We ran DFT-r2SCAN on tetragonal MnFeAs in P4/nmm and found that its centroid of the Mn-projected phonon DOS is 156 cm⁻¹, its centroid of the Fe-projected phonon DOS is 187 cm⁻¹ and its centroid of the As-projected phonon DOS is 177 cm⁻¹. When delafossite copper indium oxide in R-3m, No. 166 is calculated with DFT-r2SCAN, the centroid of the Cu-projected phonon DOS is 160 cm⁻¹, the centroid of the In-projected phonon DOS is 172 cm⁻¹ and the centroid of the O-projected phonon DOS is 457 cm⁻¹. We ran DFT-r2SCAN on monoclinic HfInO6Sr2 in P21/c, No. 14 and found that its centroid of the Sr-projected phonon DOS is 120 cm⁻¹, its centroid of the In-projected phonon DOS is 171 cm⁻¹, its centroid of the Hf-projected phonon DOS is 127 cm⁻¹ and its centroid of the O-projected phonon DOS is 352 cm⁻¹. We ran r2SCAN+U on MnP2O7 in P21 and found that its centroid of the Mn-projected phonon DOS is 348 cm⁻¹, its centroid of the P-projected phonon DOS is 632 cm⁻¹ and its centroid of the O-projected phonon DOS is 535 cm⁻¹. We ran r2SCAN+rVV10 on orthorhombic Na2S·5H2O in Cmcm, No. 63 and found that its centroid of the Na-projected phonon DOS is 193 cm⁻¹, its centroid of the O-projected phonon DOS is 359 cm⁻¹, its centroid of the H-projected phonon DOS is 1640 cm⁻¹ and its centroid of the S-projected phonon DOS is 175 cm⁻¹. When orthorhombic Fe2Si5V4 in Ibam, No. 72 is calculated with DFT-r2SCAN, the centroid of the V-projected phonon DOS is 241 cm⁻¹, the centroid of the Fe-projected phonon DOS is 229 cm⁻¹ and the centroid of the Si-projected phonon DOS is 337 cm⁻¹. We ran r2SCAN+rVV10 on orthorhombic germanium(II) oxide in Pca21, No. 29 and found that its centroid of the Ge-projected phonon DOS is 187 cm⁻¹ and its centroid of the O-projected phonon DOS is 412 cm⁻¹. When cubic dicopper trioxide in Ia-3, No. 206 is calculated with DFT-r2SCAN, the centroid of the Cu-projected phonon DOS is 237 cm⁻¹ and the centroid of the O-projected phonon DOS is 410 cm⁻¹. We ran r2SCAN+rVV10 on tetragonal CuIn2PSe2 in I-4m2, No. 119 and found that its centroid of the Cu-projected phonon DOS is 115 cm⁻¹, its centroid of the In-projected phonon DOS is 122 cm⁻¹, its centroid of the P-projected phonon DOS is 291 cm⁻¹ and its centroid of the Se-projected phonon DOS is 156 cm⁻¹. We ran r2SCAN+U on YMn3(BO3)4 in R3 and found that its centroid of the Y-projected phonon DOS is 172 cm⁻¹, its centroid of the Mn-projected phonon DOS is 278 cm⁻¹, its centroid of the B-projected phonon DOS is 887 cm⁻¹ and its centroid of the O-projected phonon DOS is 501 cm⁻¹. When triclinic AgSO4·H2O in P-1, No. 2 is calculated with r2SCAN+rVV10, the centroid of the Ag-projected phonon DOS is 133 cm⁻¹, the centroid of the H-projected phonon DOS is 1677 cm⁻¹, the centroid of the S-projected phonon DOS is 649 cm⁻¹ and the centroid of the O-projected phonon DOS is 484 cm⁻¹. When fergusonite erbium niobate is calculated with DFT-r2SCAN, the centroid of the Er-projected phonon DOS is 135 cm⁻¹, the centroid of the Nb-projected phonon DOS is 266 cm⁻¹ and the centroid of the O-projected phonon DOS is 448 cm⁻¹.